{"compound": "Mg3Ir2PdIn3", "space_group": "P-62m", "method": "PBEsol", "unit-cell volume (9 atoms) [Å³]": 159.3, "volume per atom [Å³]": 17.69}
{"compound": "Hf3Ni2Ge4", "space_group": "C2/m", "method": "r2SCAN", "unit-cell volume [Å³]": 289.2, "number of formula units Z": 2}
{"compound": "FrRbK2OCl2", "space_group": "I4mm", "method": "HSE06", "unit-cell volume [Å³]": 469.6, "number of atoms in the cell": 14}
{"compound": "tetragonal Pd4Zr6TiHf", "space_group": "I4mm", "method": "PBEsol", "unit-cell volume [Å³]": 453.3, "number of atoms in the cell": 24, "volume per atom [Å³]": 18.89}
{"compound": "cubic NiCu3Se4", "space_group": "P-43m", "method": "r2SCAN", "unit-cell volume [Å³]": 163.8, "number of atoms in the cell": 8, "volume per atom [Å³]": 20.47}
{"compound": "rhombohedral RbCsHCl", "space_group": "R3m", "method": "LC-ωPBE", "unit-cell volume (hexagonal axes, Z = 3) [Å³]": 421.4, "volume per atom [Å³]": 35.11}
{"compound": "LiTl2F3", "space_group": "Cmcm", "method": "HSEsol", "unit-cell volume [Å³]": 387.6, "number of atoms in the cell": 24, "volume per atom [Å³]": 16.15}
{"compound": "Rb4Cd2PbSn", "space_group": "Amm2", "method": "PBEsol", "unit-cell volume (Z = 2) [Å³]": 649.2}
{"compound": "monoclinic CdCo2ZrHf", "space_group": "C2", "method": "r2SCAN", "unit-cell volume (Z = 2) [Å³]": 165.9}
{"compound": "orthorhombic AlCuTi2", "space_group": "Pmmm", "method": "r2SCAN", "unit-cell volume [Å³]": 59.99, "number of atoms in the cell": 4}
{"compound": "hexagonal DyCsSe2", "space_group": "P6_3/mmc", "method": "r²SCAN+rVV10", "unit-cell volume [Å³]": 254.5, "number of atoms in the cell": 8}
{"compound": "tetragonal HgCuAgSiSe4", "space_group": "I-4", "method": "SCAN+rVV10", "unit-cell volume [Å³]": 377.5, "number of atoms in the cell": 16}
{"compound": "wurtzite gallium arsenide", "method": "PBEsol", "unit-cell volume (Z = 2) [Å³]": 90.78}
{"compound": "cubic iron monosilicide", "space_group": "Pm-3m", "method": "MS2", "unit-cell volume [Å³]": 20.67, "number of formula units Z": 1}
{"compound": "hexagonal RuScP", "space_group": "P-62m", "method": "PBEsol", "unit-cell volume (Z = 3) [Å³]": 131.0}
{"compound": "tetragonal barium imide", "space_group": "I4mm", "method": "r²SCAN+rVV10", "unit-cell volume (6 atoms) [Å³]": 102.8}
{"compound": "hydrogen bromide phase III", "space_group": "Cmc2_1", "method": "r2SCAN", "unit-cell volume [Å³]": 190.4, "number of formula units Z": 4}
{"compound": "monoclinic RhPtLiO4", "space_group": "P2_1/m", "method": "r2SCAN", "unit-cell volume (Z = 4) [Å³]": 318.1}
{"compound": "Co4HfZrSi3Ge", "space_group": "Amm2", "method": "WC", "unit-cell volume (20 atoms) [Å³]": 269.3}
{"compound": "monoclinic In2Na2Se3S", "space_group": "Cm", "method": "LDA", "unit-cell volume [Å³]": 352.6, "number of formula units Z": 2}
{"compound": "silicon", "method": "rSCAN", "unit-cell volume [Å³]": 161.1, "number of atoms in the cell": 8}
{"compound": "monoclinic Ti6C5", "space_group": "C2/m", "method": "N12", "unit-cell volume [Å³]": 233.5, "number of atoms in the cell": 22, "volume per atom [Å³]": 10.62}
{"compound": "rhombohedral Cu4CaP2", "space_group": "R-3m", "method": "SOGGA", "unit-cell volume (hexagonal axes) [Å³]": 298.4, "number of atoms in the cell": 21}
{"compound": "orthorhombic MgBa2Te3", "space_group": "Pnma", "method": "r2SCAN", "unit-cell volume [Å³]": 911.3, "number of formula units Z": 4}
{"compound": "orthorhombic Ti2ZrHfO8", "space_group": "C222", "method": "PBE", "unit-cell volume (24 atoms) [Å³]": 312.9}
{"compound": "Pb2SeTe", "space_group": "R-3m", "method": "PET-MAD-S 1.6 (machine-learned potential)", "unit-cell volume (hexagonal axes) [Å³]": 388.6, "number of atoms in the cell": 12}
{"compound": "tetragonal La2AsP2", "space_group": "P4/nmm", "method": "rev-vdW-DF2", "unit-cell volume [Å³]": 248.4, "number of formula units Z": 2}
{"compound": "monoclinic TlLaC2O6", "space_group": "C2/c", "method": "r2SCAN", "unit-cell volume (40 atoms) [Å³]": 597.2, "volume per atom [Å³]": 14.93}
{"compound": "monoclinic CuAuK2Te2", "space_group": "C2/m", "method": "PBEsol", "unit-cell volume (Z = 2) [Å³]": 417.8}
{"compound": "monoclinic NbMo2TiTe3Se5", "space_group": "Pm", "method": "r²SCAN+rVV10", "unit-cell volume [Å³]": 280.6, "number of formula units Z": 1, "volume per atom [Å³]": 23.38}
{"compound": "TiNbIn", "space_group": "C2/m", "method": "r2SCAN", "unit-cell volume [Å³]": 226.6, "number of atoms in the cell": 12, "volume per atom [Å³]": 18.88}
{"compound": "SrMg3GeN4", "space_group": "Cm", "method": "r2SCAN", "unit-cell volume (18 atoms) [Å³]": 236.2}